At the r2SCAN with HSE06 band edges level, ordered ZnSe0.8S0.2 (space group R3m) shows a p-type doping limit above the VBM of -0.50 eV and an n-type Fermi-level limit below the conduction band edge of -0.10 eV.